DFT results

Q: What does r²SCAN with HSE06 band edges give for interstitial Ca in CaF2 (space group Fm-3m) (in the growth that favours it most)?
A: The formation energy at the VBM for charge state +2 is -11.23 eV, the formation energy at the VBM for charge state +1 is -3.15 eV and the formation energy at the VBM for charge state 0 is 5.76 eV.

Q: What does DFT (r2SCAN) give for Sr2OsH6 (space group Fm-3m) (at 300 K)?
A: The lattice thermal conductivity κL is 14 W/m·K, the kL (no isotope scattering) is 14 W/m·K, the lattice thermal conductivity κL for 100 nm grains is 8.6 W/m·K and the isochoric heat capacity per unit volume is 1.69 MJ/(m³ K).

Task: estimate the r²SCAN+U result for kieserite-type CoSeO₄·H₂O.
Answer: E(VB) − E(VB−1) in the spin channel of the valence-band maximum 0.00 eV

Task: estimate the r²SCAN+rVV10 result for amorphous hafnium lanthanum silicon zirconium oxide (Hf0.6La0.21Si0.1Zr0.09O1.895) (remark: a learned potential made the glass).
Answer: mass density 7.626 g/cc, Young's modulus E 123.569 GPa, average cation coordination number 6.272, mean bond length 2.174 Å and energy of formation -3.670 eV atom⁻¹

Task: estimate the GW (G0W0 from PBE) result for Al₃CoNi (space group #156).
Answer: N(E) within ~0.2 eV of EF 0.718 states/eV per atom

Task: estimate the DFT (r2SCAN) result for MoPt₂Cu (space group #123).
Answer: elastic stiffness C11 440 GPa, elastic stiffness C12 118 GPa, elastic stiffness C13 192 GPa, elastic stiffness C33 326 GPa, elastic stiffness C44 136 GPa and elastic stiffness C66 92.7 GPa

Task: estimate the r²SCAN+rVV10 with HSE06 band edges result for a Tc(0001) (P6₃/mmc) contact on K₂PtS₂(011) (Immm) (remark: this method failed a lab check: a barrier's change between two metals on one substrate).
Answer: electron Schottky barrier 0.421 eV and hole Schottky barrier 1.98 eV

Task: estimate the r²SCAN + SOC result for holes in AlNb3(PO4)6 (space group R3) (remark: The holes are so heavy that they may hop rather than move in bands, which the calculation assumes).
Answer: thermoelectric power at 300 K and a carrier density of 1e+18 cm⁻³ 725 uV/K, thermoelectric power at 300 K and a carrier density of 1e+19 cm⁻³ 527 uV/K, thermoelectric power at 300 K and a carrier density of 1e+20 cm⁻³ 332 uV/K and thermoelectric power at 300 K and a carrier density of 1e+21 cm⁻³ 156 uV/K

Q: What does DFT (r2SCAN) give for apatite-type Sr₅(AsO₄)₃F?
A: The shortest As–O distance is 1.69 Å, the shortest Sr–F distance is 2.45 Å and the shortest Sr–O distance is 2.51 Å.

Task: estimate the hybrid DFT (HSE06) result for CuInSiS₄ (space group #82) (biaxially strained by -1% in the (001) plane).
Answer: calculated smallest valence-to-conduction band gap at the same k-point 2.853 eV

Q: What does AM05 give for FePd₂Al₄ (space group #166)?
A: The calculated band gap Eg is 0.00 eV.

Task: estimate the r²SCAN+rVV10 result for Sr₄LaY₃Te₈ (space group #166).
Answer: L* value 41, redness (a*) 3, CIE b* -15 and C* 15